First-principles data

Within r²SCAN+rVV10, Rb₆AuI₃Br₂ (C2/m) is found to have a root mean square displacement (RMSD) of Rb along the crystallographic a axis at 298 K of 0.184 Å, a √⟨u_b²⟩ of Rb at 298 K of 0.183 Å, a Rb c-axis RMS displacement at 298 K of 0.184 Å, a root mean square displacement (RMSD) of Au along the crystallographic a axis at 298 K of 0.200 Å, a √⟨u_b²⟩ of Au at 298 K of 0.200 Å and an Au c-axis RMS displacement at 298 K of 0.200 Å.
Within r²SCAN, MnCoGe (Pnma) is found to have a root mean square displacement (RMSD) of Mn along the crystallographic a axis at 298 K of 0.084 Å, a √⟨u_b²⟩ of Mn at 298 K of 0.083 Å, a Mn c-axis RMS displacement at 298 K of 0.085 Å, a root mean square displacement (RMSD) of Co along the crystallographic a axis at 298 K of 0.077 Å, a √⟨u_b²⟩ of Co at 298 K of 0.070 Å and a Co c-axis RMS displacement at 298 K of 0.068 Å.
Zn₂SiO₅ (Imm2) was studied in r²SCAN, where its root mean square displacement (RMSD) of Zn along the crystallographic a axis at 298 K equals 0.091 Å, its √⟨u_b²⟩ of Zn at 298 K equals 0.090 Å, its Zn c-axis RMS displacement at 298 K equals 0.092 Å, its root mean square displacement (RMSD) of Si along the crystallographic a axis at 298 K equals 0.080 Å, its √⟨u_b²⟩ of Si at 298 K equals 0.074 Å and its Si c-axis RMS displacement at 298 K equals 0.075 Å.
Within r²SCAN, GdCuOSe (P4/nmm) is found to have a Gd c-axis RMS displacement at 298 K of 0.090 Å, an rms displacement of Gd perpendicular to c at 298 K of 0.073 Å, a Cu c-axis RMS displacement at 298 K of 0.145 Å, an rms displacement of Cu perpendicular to c at 298 K of 0.147 Å, an O c-axis RMS displacement at 298 K of 0.099 Å and an rms displacement of O perpendicular to c at 298 K of 0.073 Å.
Within r²SCAN, SrLaGa3O7 (Cmm2) is found to have a root mean square displacement (RMSD) of Sr along the crystallographic a axis at 298 K of 0.112 Å, a √⟨u_b²⟩ of Sr at 298 K of 0.079 Å, a Sr c-axis RMS displacement at 298 K of 0.089 Å, a root mean square displacement (RMSD) of La along the crystallographic a axis at 298 K of 0.069 Å, a √⟨u_b²⟩ of La at 298 K of 0.097 Å and a La c-axis RMS displacement at 298 K of 0.081 Å.
Within r²SCAN, SrP₈N₁₄ (Cmcm) is found to have a root mean square displacement (RMSD) of Sr along the crystallographic a axis at 298 K of 0.096 Å, a √⟨u_b²⟩ of Sr at 298 K of 0.089 Å, a Sr c-axis RMS displacement at 298 K of 0.084 Å, a root mean square displacement (RMSD) of P along the crystallographic a axis at 298 K of 0.054 Å, a √⟨u_b²⟩ of P at 298 K of 0.054 Å and a P c-axis RMS displacement at 298 K of 0.056 Å.
La₃AlVS₇ (P6₃) was studied in r²SCAN, where its S c-axis RMS displacement at 298 K equals 0.094 Å and its rms displacement of S perpendicular to c at 298 K equals 0.092 Å.
Within r²SCAN+rVV10, CsPrHgSe₃ (Cmcm) is found to have a root mean square displacement (RMSD) of Cs along the crystallographic a axis at 298 K of 0.144 Å, a √⟨u_b²⟩ of Cs at 298 K of 0.135 Å, a Cs c-axis RMS displacement at 298 K of 0.191 Å, a root mean square displacement (RMSD) of Pr along the crystallographic a axis at 298 K of 0.096 Å, a √⟨u_b²⟩ of Pr at 298 K of 0.133 Å and a Pr c-axis RMS displacement at 298 K of 0.101 Å.
Ca₃Sn₂O₇ (Cmc2₁) was studied in r²SCAN, where its root mean square displacement (RMSD) of O along the crystallographic a axis at 298 K equals 0.084 Å, its √⟨u_b²⟩ of O at 298 K equals 0.084 Å and its O c-axis RMS displacement at 298 K equals 0.084 Å.
Within r²SCAN, BaPr₂ZnS₅ (I4/mcm) is found to have a Ba c-axis RMS displacement at 298 K of 0.113 Å, an rms displacement of Ba perpendicular to c at 298 K of 0.111 Å, a Pr c-axis RMS displacement at 298 K of 0.091 Å, an rms displacement of Pr perpendicular to c at 298 K of 0.083 Å, a Zn c-axis RMS displacement at 298 K of 0.078 Å and an rms displacement of Zn perpendicular to c at 298 K of 0.103 Å.